Simulation summary

| formula | symmetry | theory | remark | result |
|---|---|---|---|---|
| SrCaCu2O4 | #139 | r2SCAN meta-GGA | - | cell volume 200.3 Å³; number of formula units Z 2 |
| ZnInAlO4 | #74 | MACE-MPA-0+D3(BJ) (machine-learned potential) | - | cell volume 316.4 Å³; number of atoms in the cell 28 |
| AgHg3SbO6 | R-3c | r2SCAN meta-GGA | - | cell volume (hexagonal axes) 1018 Å³; number of formula units Z 6; volume per atom 15.43 Å³ |
| Ca2AlF7 | C2/m | r2SCAN+rVV10 | - | cell volume 507.2 Å³; number of atoms in the cell 40 |
| SrZn7O8 | #156 | MACE-MPA-0+D3(BJ) (machine-learned potential) | - | cell volume 209.6 Å³; number of atoms in the cell 16 |
| Pd5Au | #65 | r2SCAN meta-GGA | - | cell volume 184.1 Å³; number of atoms in the cell 12; volume per atom 15.35 Å³ |
| Cs9Os4O21 | P1 | r2SCAN meta-GGA | - | cell volume (Z = 1) 786.4 Å³; volume per atom 23.13 Å³ |
| Al2PSb | #115 | PET-OMAD-S (machine-learned potential) | - | cell volume 97.73 Å³; number of atoms in the cell 4; volume per atom 24.43 Å³ |
| Ge3C | #12 | GGA-PBEsol | - | cell volume (16 atoms) 269.6 Å³ |
| La3CdP3Te | #160 | r2SCAN meta-GGA | - | cell volume (hexagonal axes, 24 atoms) 699.1 Å³ |
| BaMgSe2 | #166 | PBE+D4 | - | cell volume (hexagonal axes, Z = 3) 329.0 Å³; volume per atom 27.42 Å³ |
| PaCo3 | #194 | r2SCAN meta-GGA | - | cell volume (8 atoms) 109.5 Å³; volume per atom 13.69 Å³ |
| NbMoNiAl | #216 | HSE06 hybrid DFT | - | cell volume 233.6 Å³; number of atoms in the cell 16; volume per atom 14.60 Å³ |
| SnGe | #194 | PET-MAD-S 1.6 (machine-learned potential) | doubtful: it relaxed to a cell whose proportions differ from the given one's by over 8% | cell volume 98.17 Å³; number of formula units Z 2; volume per atom 24.54 Å³ |
| LiScRhPt | F-43m | vdW-DF-C09 | - | cell volume 235.6 Å³; number of formula units Z 4; volume per atom 14.73 Å³ |
| RuNiCu | #156 | SevenNet-0 (machine-learned potential) | - | cell volume (3 atoms) 36.94 Å³; volume per atom 12.31 Å³ |
| B19 TiPt | #51 | r2SCAN meta-GGA | - | cell volume (4 atoms) 61.84 Å³; volume per atom 15.46 Å³ |
| hcp Ru | #194 | DFT-LDA | - | cell volume (2 atoms) 26.04 Å³; volume per atom 13.02 Å³ |
| PbSnO3 | #38 | optB88-vdW | - | cell volume (Z = 2) 145.1 Å³; volume per atom 14.51 Å³ |
| YScGa4 | #216 | r2SCAN meta-GGA | - | cell volume (24 atoms) 440.2 Å³ |
| NiZnPb2 | #164 | GGA-PBEsol | - | cell volume (Z = 1) 82.64 Å³ |
| Cr8Co | I4/mmm | GGA-PBEsol | - | cell volume (Z = 2) 199.4 Å³; volume per atom 11.08 Å³ |
| Ag3AuSe2 | #167 | GGA-PBEsol | - | cell volume (hexagonal axes, 36 atoms) 750.5 Å³; volume per atom 20.85 Å³ |
| PrSbTe | #129 | GGA-PBEsol | - | cell volume 169.8 Å³; number of atoms in the cell 6 |